compound  symmetry  case  method  density of states N(E) averaged over approximately EF ± 0.2 eV [states/eV per atom]
Hf3OP  No. 63  on the lattice of Hf3PN  HSE06 hybrid DFT  0.393